| Compound | Space group | System | Method | Remark | Result |
|---|---|---|---|---|---|
| La(H₂PO₂)₃·H₂O (010) surface | #2 | outermost layer half a layer of H, subsurface O | r²SCAN+rVV10 | - | surface energy σ 0.3 J m⁻² |
| ilmenite-type ZnSnO3 | R-3 | Sn vacancy | r²SCAN with HSE06 band edges | further charges may be stable | (4-/3-) CTL above the VBM 2.68 eV; (4-/3-) CTL below the CBM 0.68 eV |
| CuAgFr₂F₆ | #139 | - | r2SCAN | - | basal-plane hole effective mass 1.5 m_e; hole effective mass along c 0.85 m_e |
| Cr₂ZnTe₄ | #227 | - | r²SCAN+rVV10 | - | bulk modulus 61 GPa |
| In₃DyO₆ (110) surface | #54 | - | r2SCAN | - | surface energy σ 1.3 J m⁻² |
| ScZrTi2P2 | I4mm | (100) surface, 7.3 Å film | r2SCAN | - | theoretical bandgap energy 0.0 eV |
| Sc₂MnSe₄ | #12 | - | r2SCAN | - | F_vib(50 K) 29 meV/atom; F_vib(100 K) 25 meV/atom; F_vib(200 K) 5 meV/atom; F_vib(298 K) -26 meV/atom; F_vib(600 K) -164 meV/atom; F_vib(1000 K) -406 meV/atom |
| W3Co3N | Fd-3m | - | r2SCAN | metallic, and in good metals electrons carry most of the heat | bulk modulus divided by modulus of rigidity 2.43; vl 5.58 km s⁻¹; transverse sound velocity 2.87 km s⁻¹; Debye-averaged speed of sound 3.22 km s⁻¹; characteristic Debye temperature Θ 420 K; minimum lattice thermal conductivity κ_min 1.2 W/m·K |